DFT results

trigonal Mg2SSe (space group P3m1); PET-OMat-S (machine-learned potential); volume of the unit cell: 99.84 Å³; number of formula units Z: 1
monoclinic Rh2CuAl3 (space group P2/m); hybrid DFT (HSE06); volume of the unit cell (Z = 1): 79.29 Å³
orthorhombic Ga3SbN2 (space group Cmc21); hybrid DFT (HSE06); volume of the unit cell: 373.6 Å³; number of atoms in the cell: 24
NbVMn (space group Imma); MACE-MPA-0 (machine-learned potential); volume of the unit cell (Z = 4): 172.9 Å³
trigonal NiPtF6 (space group P-31c); DFT (PBE); volume of the unit cell: 196.3 Å³; number of atoms in the cell: 16
pyrite-type magnesium ditelluride; DFT (r2SCAN); volume of the unit cell: 355.6 Å³; number of atoms in the cell: 12; volume per atom: 29.63 Å³
stannite Ag2ZnSiSe4 (space group I-42m); PET-OMat-S (machine-learned potential); volume of the unit cell (16 atoms): 399.2 Å³
rhombohedral ScInO3 (space group R32); MACE-MPA-0+D3(BJ) (machine-learned potential); volume of the unit cell (hexagonal axes, 30 atoms): 372.4 Å³
rhombohedral Zr2Nb5Zn (space group R-3m); DFT (r2SCAN); volume of the unit cell (hexagonal axes, 24 atoms): 450.0 Å³
V2H (space group C2/m); hybrid DFT (HSE06); volume of the unit cell: 56.00 Å³; number of formula units Z: 2
tetragonal AlNb4 (space group I4/m); DFT (PBEsol); volume of the unit cell: 172.8 Å³; number of atoms in the cell: 10
tetragonal Ba2NbSnSe6 (space group P4/mmm); DFT (PBE); volume of the unit cell (Z = 1): 301.5 Å³
cubic perovskite potassium bismuthate (space group Pm-3m); WC; volume of the unit cell: 78.84 Å³; number of formula units Z: 1
orthorhombic Ba2ZrO3 (space group Immm); r2SCAN+rVV10; volume of the unit cell (Z = 2): 226.7 Å³; volume per atom: 18.89 Å³
orthorhombic Mo2WPt6Cu3 (space group Cmmm); EAM (force field); volume of the unit cell: 347.4 Å³; number of formula units Z: 2
D03 triiron aluminide; DFT (r2SCAN); volume of the unit cell: 193.6 Å³; number of atoms in the cell: 16
La2MnFeO6 (space group R-3); DFT (PBEsol) (remark: not the ground state); volume of the unit cell (hexagonal axes): 348.6 Å³; number of formula units Z: 3
trigonal Ti5Mo4 (space group P-3m1); PET-OMat-S (machine-learned potential); volume of the unit cell (Z = 1): 145.5 Å³
CsPbBrCl2 (space group Pmn21); PET-OMAD-S+D3(BJ) (machine-learned potential); volume of the unit cell (Z = 4): 638.4 Å³
tetragonal La2AgIn7 (space group P4mm); DFT (r2SCAN); volume of the unit cell (Z = 1): 267.3 Å³
tetragonal Pd4Au3Sn (space group I4/mmm); DFT (r2SCAN); volume of the unit cell: 263.4 Å³; number of atoms in the cell: 16
tetragonal KSrBi2 (space group P4/mmm); r2SCAN+rVV10; volume of the unit cell: 148.9 Å³; number of formula units Z: 1
tetragonal RbK2OCl (space group P4/mbm); hybrid DFT (HSE06); volume of the unit cell: 286.0 Å³; number of atoms in the cell: 10
orthorhombic TlInF2 (space group Imma); r2SCAN+rVV10; volume of the unit cell (Z = 4): 314.4 Å³; volume per atom: 19.65 Å³